r²SCAN gives Sr3CuTe2O9 (No. 164) a convex hull distance ΔE_hull of 104 meV/atom, an E_coh of 4.58 eV atom⁻¹, a N(E_F) of 0.08 per eV per atom, a bare Sommerfeld coefficient of 3.0 mJ/(mol K²), a density of 6.00 g cm⁻³ and an energy of formation including the spin-orbit interaction of -1.940 eV atom⁻¹.
r²SCAN predicts that Ni5IrZn6 (No. 65) has a convex hull distance ΔE_hull of 3 meV/atom, an E_coh of 3.52 eV atom⁻¹, a N(E_F) of 0.42 per eV per atom, a bare Sommerfeld coefficient of 11.8 mJ/(mol K²), a density of 10.17 g cm⁻³ and an energy of formation including the spin-orbit interaction of -0.249 eV atom⁻¹.